Computed values

Br$_{6}$MoV [R$\bar{3}$]; r2SCAN meta-GGA; unit cell volume (hexagonal axes): 633.0 Å³; number of atoms in the cell: 24
FH$_{2}$K$_{3}$ [P$\bar{3}$m1]; HISS; unit cell volume (6 atoms): 126.5 Å³
AcOPbRh [P4/nmm]; r2SCAN meta-GGA; unit cell volume (8 atoms): 178.3 Å³; volume per atom: 22.29 Å³
Ge$_{4}$MgZn$_{7}$ [P$\bar{4}$3m]; DFT (PBEsol); unit cell volume (12 atoms): 214.8 Å³
alpha-ErLiO$_{2}$; DFT (PBE); unit cell volume (16 atoms): 201.8 Å³; volume per atom: 12.61 Å³
KAgO2 [P21/c]; r2SCAN+rVV10; unit cell volume: 118.6 Å³; number of atoms in the cell: 8
LuNi$_{2}$Si$_{2}$ [I4/mmm]; DFT (PBEsol); unit cell volume: 141.1 Å³; number of atoms in the cell: 10
Ag$_{3}$Pt$_{4}$W [I4/mmm]; TM; unit cell volume (16 atoms): 251.1 Å³; volume per atom: 15.69 Å³
AlAuS$_{4}$Sn [I$\bar{4}$]; optB86b-vdW; unit cell volume: 324.1 Å³; number of formula units Z: 2; volume per atom: 23.15 Å³
LaSi$_{2}$Y [Amm2]; PET-OMat-S (machine-learned potential); unit cell volume: 190.7 Å³; number of atoms in the cell: 8
CuRhScSi [F$\bar{4}$3m]; HSE06 hybrid DFT; unit cell volume: 228.3 Å³; number of formula units Z: 4
F$_{5}$Li$_{3}$Ni [P1]; r2SCAN+U; unit cell volume (18 atoms): 169.7 Å³
YFe2Si2 [I4/mmm]; DFT (PBE); unit cell volume (10 atoms): 149.5 Å³
O$_{4}$SiSn [Imm2]; DFT (PBEsol); unit cell volume: 501.6 Å³; number of formula units Z: 4; volume per atom: 20.90 Å³
Ca$_{6}$Cd$_{3}$Ga$_{2}$Mg [I4mm]; r2SCAN meta-GGA; unit cell volume: 648.1 Å³; number of formula units Z: 2
SrSnF6 [R-3]; HSE06 hybrid DFT; unit cell volume (hexagonal axes): 505.7 Å³; number of atoms in the cell: 24; volume per atom: 21.07 Å³
Ba$_{8}$Br$_{16}$O$_{3}$ [Pm]; r2SCAN+rVV10; unit cell volume: 837.0 Å³; number of formula units Z: 1; volume per atom: 31.00 Å³
BiGaO3 [Pm]; r2SCAN meta-GGA; unit cell volume: 65.15 Å³; number of formula units Z: 1
Mo$_{3}$Te$_{8}$W [Pm]; PBE+D3(BJ); unit cell volume: 292.3 Å³; number of atoms in the cell: 12
CoO$_{4}$Re [Cmmm]; r2SCAN meta-GGA; unit cell volume: 124.4 Å³; number of formula units Z: 2; volume per atom: 10.37 Å³
AlAs$_{2}$Ga$_{2}$P [I$\bar{4}$m2]; DFT (PBEsol); unit cell volume: 262.6 Å³; number of atoms in the cell: 12; volume per atom: 21.89 Å³
beta-berlinite (aluminum phosphate); r2SCAN meta-GGA; unit cell volume (18 atoms): 255.1 Å³; volume per atom: 14.17 Å³
In3Al2AsSb4 [R3m]; SevenNet-l3i5 (machine-learned potential); unit cell volume (hexagonal axes): 978.8 Å³; number of atoms in the cell: 30
B$_{2}$Nd$_{3}$Ni$_{13}$ [P6/mmm]; HSE06 hybrid DFT; unit cell volume: 238.1 Å³; number of formula units Z: 1
CBr4 [Cmc21]; SevenNet-0+D3(BJ) (machine-learned potential) (remark: doubtful: it relaxed to a cell whose proportions differ from the given one's by over 8%); unit cell volume: 568.9 Å³; number of formula units Z: 4; volume per atom: 28.45 Å³
AlIn$_{2}$P$_{3}$ [P6$_{3}$22]; vdW-DF3-opt2; unit cell volume (Z = 2): 236.3 Å³
Al$_{7}$P$_{6}$Sb [R3m]; DFT (PBEsol); unit cell volume (hexagonal axes, Z = 3): 904.2 Å³
As$_{4}$Te$_{3}$ [C2/m]; SG4; unit cell volume (14 atoms): 341.3 Å³
ZnCd3Se4 [P-43m]; r2SCAN meta-GGA; unit cell volume: 217.6 Å³; number of atoms in the cell: 8
CoHf$_{4}$Ru [I422]; DFT (PBEsol); unit cell volume (12 atoms): 219.6 Å³; volume per atom: 18.30 Å³
HfO$_{6}$SnSr$_{2}$ [I4/m]; SevenNet-0 (machine-learned potential); unit cell volume (20 atoms): 276.8 Å³
B2 TiRu [Pm-3m]; HSE06 hybrid DFT; unit cell volume (Z = 1): 28.56 Å³